DFT results

CaLaMo2O6 (Pm) by r²SCAN+U → closest Mo–O contact distance 2.00 Å, closest Ca–O contact distance 2.33 Å, closest La–O contact distance 2.35 Å
CsCaErCl6 (P312, #149) by r²SCAN+rVV10 → closest Er–Cl contact distance 2.61 Å, closest Ca–Cl contact distance 2.72 Å, closest Cs–Cl contact distance 3.43 Å
AgAsO4 (C2/c, #15) by r²SCAN → closest As–O contact distance 1.70 Å, closest Ag–O contact distance 1.99 Å
FrPtP (P21/c, #14) by r²SCAN+rVV10 → closest Pt–P contact distance 2.29 Å, closest Fr–Pt contact distance 3.36 Å
CuTaNbTe4 (Pm) by r²SCAN → closest Cu–Te contact distance 2.57 Å, closest Nb–Te contact distance 2.74 Å, closest Ta–Te contact distance 2.76 Å
CoP2O7 (P-1, #2) by r²SCAN+U → closest P–O contact distance 1.50 Å, closest Co–O contact distance 1.88 Å
ScMg2Ag2 (Cmmm, #65) by r²SCAN → closest Mg–Ag contact distance 2.86 Å, closest Sc–Ag contact distance 2.92 Å
PtAu2Sn3 (R-3c, #167) by r²SCAN → distance between nearest gold atoms 2.74 Å, closest Pt–Sn contact distance 2.79 Å
Sc2Fe (P-1, #2) by r²SCAN → distance between nearest iron atoms 2.39 Å, closest Sc–Fe contact distance 2.73 Å
La21Mn8C12Sb7 (Fm-3m, #225) by r²SCAN → closest Mn–C contact distance 1.99 Å, closest La–C contact distance 2.55 Å, closest La–Sb contact distance 3.42 Å
RbCmS4 (P4/nbm) by r²SCAN+rVV10 → distance between nearest sulfur atoms 2.10 Å, nearest-neighbour distance d(Cm–S) 2.89 Å, closest Rb–S contact distance 3.41 Å
C18H26MgN8O10S2 (P-1) by r²SCAN+rVV10 → closest O–H contact distance 0.97 Å, closest C–H contact distance 1.08 Å, closest C–O contact distance 1.25 Å, distance between nearest nitrogen atoms 1.28 Å, closest C–N contact distance 1.33 Å, distance between nearest carbon atoms 1.39 Å
CsH2I3 (P-1, #2) by r²SCAN+rVV10 → closest H–I contact distance 1.65 Å, closest Cs–I contact distance 3.88 Å
Ba2Au5Al (I4mm, #107) by r²SCAN → closest Au–Al contact distance 2.54 Å, closest Ba–Au contact distance 3.37 Å
MnTi3Se6 (R-3, #148) by r²SCAN → closest Ti–Se contact distance 2.57 Å, closest Mn–Se contact distance 2.64 Å
Zr5Si2Bi2 (Cmce, #64) by r²SCAN → distance between nearest silicon atoms 2.53 Å, closest Zr–Si contact distance 2.76 Å, closest Zr–Bi contact distance 3.00 Å
Co8RhSe8 (Fm-3m, #225) by r²SCAN → closest Co–Se contact distance 2.32 Å, closest Rh–Se contact distance 2.51 Å
Ga2GeSe4 (Cccm, #66) by r²SCAN → closest Ga–Se contact distance 2.41 Å, closest Ge–Se contact distance 3.05 Å
Ca2NiIr3Ge4 (P-4m2) by r²SCAN → closest Ir–Ge contact distance 2.45 Å, closest Ni–Ge contact distance 2.45 Å, closest Ca–Ir contact distance 3.19 Å
YScUO6 (P-31c, #163) by r²SCAN → closest U–O contact distance 2.08 Å, closest Sc–O contact distance 2.11 Å, closest Y–O contact distance 2.32 Å
CaAlPO (Pmc21, #26) by r²SCAN → closest Al–O contact distance 1.81 Å, closest Al–P contact distance 2.35 Å, closest Ca–O contact distance 2.37 Å
GdRh2Si2 (I4/mmm, #139) by r²SCAN → closest Rh–Si contact distance 2.39 Å, closest Gd–Si contact distance 3.12 Å
Hf4CuGa3 (Pmm2) by r²SCAN → closest Cu–Ga contact distance 2.46 Å, distance between nearest gallium atoms 2.49 Å, closest Hf–Cu contact distance 2.74 Å, closest Hf–Ga contact distance 2.77 Å
V12GaSn3 (Pmmm, #47) by r²SCAN → distance between nearest vanadium atoms 2.39 Å, closest V–Ga contact distance 2.70 Å, closest V–Sn contact distance 2.77 Å
VFeCo4Ga2 (R-3m, #166) by r²SCAN → closest Co–Ga contact distance 2.43 Å, closest V–Co contact distance 2.45 Å, closest Fe–Co contact distance 2.48 Å
Zr2FeNiIr2Al2 (P-4m2, #115) by r²SCAN → closest Fe–Al contact distance 2.68 Å, closest Ir–Al contact distance 2.68 Å, closest Zr–Fe contact distance 2.70 Å, closest Zr–Ir contact distance 2.70 Å, closest Zr–Ni contact distance 2.70 Å
CuTi3Sn2(PO4)6 (P1) by r²SCAN+U → closest P–O contact distance 1.50 Å, closest Ti–O contact distance 1.84 Å, closest Cu–O contact distance 1.90 Å, closest Sn–O contact distance 2.13 Å
ScAgSi (P21/m, #11) by r²SCAN → closest Ag–Si contact distance 2.56 Å, closest Sc–Si contact distance 2.74 Å
SrNi2Zn3 (Cmcm, #63) by r²SCAN → closest Ni–Zn contact distance 2.42 Å, closest Sr–Zn contact distance 3.10 Å
Cu3InSe4 (I-42m, #121) by r²SCAN → closest Cu–Se contact distance 2.38 Å, closest In–Se contact distance 2.61 Å
YbGa (Pm-3m, #221) by r²SCAN → closest Yb–Ga contact distance 3.08 Å
Ti5Sb3N (P63/mcm, #193) by r²SCAN → closest Ti–N contact distance 2.15 Å, closest Ti–Sb contact distance 2.77 Å, distance between nearest titanium atoms 2.77 Å